DFT results

r2SCAN gives CuGaSiSe4 (space group I-4) a Fröhlich-model mass m* of valence-band holes of 0.75 m_0 and an electron Fröhlich mass of 0.23 m_0.
r2SCAN predicts that strontium dialuminate (space group C2/c) has a Fröhlich-model mass m* of valence-band holes of 4.4 m_0 and an electron Fröhlich mass of 0.44 m_0.
r2SCAN predicts that Ag2SiS3 (space group P21/c) has a Fröhlich-model mass m* of valence-band holes of 1.9 m_0 and an electron Fröhlich mass of 0.27 m_0.
r2SCAN predicts that SrTaF7 (space group P21/m) has a Fröhlich-model mass m* of valence-band holes of 4.7 m_0 and an electron Fröhlich mass of 11 m_0.
r2SCAN gives GeO (space group Pca21) a Fröhlich-model mass m* of valence-band holes of 1.1 m_0 and an electron Fröhlich mass of 0.95 m_0.
r2SCAN predicts that zinc-blende Ge0.5Si0.5 has a Fröhlich-model mass m* of valence-band holes of 0.30 m_0 and an electron Fröhlich mass of 0.32 m_0.
r2SCAN predicts that NaHg2O2I (space group P6222) has a Fröhlich-model mass m* of valence-band holes of 1.9 m_0 and an electron Fröhlich mass of 0.44 m_0.